Calculations on holes in Ag6Mo2O7ClF3 (P3m1) with HSE06 + SOC yield a Seebeck coefficient S at room temperature and doping concentration 1e+18 cm⁻³ of 644 uV/K, a Seebeck coefficient S at room temperature and doping concentration 1e+19 cm⁻³ of 446 uV/K, a Seebeck coefficient S at room temperature and doping concentration 1e+20 cm⁻³ of 254 uV/K and a Seebeck coefficient S at room temperature and doping concentration 1e+21 cm⁻³ of 79 uV/K.

With r²SCAN, we obtain for Mn2NiPd8 (C2/m) a local magnetic moment on Ni of 1.22 Bohr magnetons.

Calculations on K2SrTc2O5F2 (I4/mmm) with r²SCAN yield an elastic shear modulus of 48 GPa and a Young's modulus of 124 GPa.

With r²SCAN, we obtain for YRh5In4 (P4/mmm) an In 5p orbital occupancy per atom of 2.0 and an occupied In 5p band center relative to the Fermi level of -4.04 eV.

With AM05, we obtain for Ni6BSn2 (Fm-3m) a formation enthalpy of -0.29 eV/atom.

With r²SCAN, we obtain for La2FeCoGe4 (Amm2) a formation enthalpy of -0.59 eV/atom.

With r²SCAN+rVV10 shifted to the HSE06 gap, we obtain for RbAgCeBr6 (P-31c) a theoretical absorption onset energy minus bandgap of 0.09 eV, a lowest photon energy with direct absorption coefficient α_dir ≥ 10 μm⁻¹ of 2.02 eV, an optical absorption coefficient for vertical transitions at a wavelength of 589 nm of 25 per μm and an ideal solar cell efficiency η (thickness L = 0.5 μm, direct absorption) of 16.3 %.

With r²SCAN, we obtain for Rb3GdV2O8 (P-3m1) a V–O nearest-neighbor distance of 1.65 angstrom, a Gd–O nearest-neighbor distance of 2.29 angstrom and a Rb–O nearest-neighbor distance of 2.72 angstrom.

Calculations on Lu2ZrO5 (C2/c) with HSE06 yield a theoretical min. direct gap of 5.96 eV and a theoretical band gap including spin-orbit coupling of 5.86 eV.

With HSE06, we obtain for a vacant oxygen site (VO) in SrY2Si3O10 (P-1) (2i Wyckoff site with reduced coordinates (0.03, 0.71, 0.04)) a (+2/0) defect level above the top of the valence band of 3.31 eV, a (+2/0) defect level below the bottom of the conduction band of 3.51 eV, a (0/-1) defect level above the top of the valence band of 6.57 eV and a (0/-1) defect level below the bottom of the conduction band of 0.24 eV.

Calculations on TaPtSi (Pnma) with r²SCAN yield a real dielectric function ε1(633 nm) of 5.9 and an imaginary relative permittivity (2nk) at 633 nm of 20.

Calculations on Ba2Au3Ge (Pmm2) with r²SCAN yield a real dielectric function ε1(633 nm) of -4.8 and an imaginary relative permittivity (2nk) at 633 nm of 15.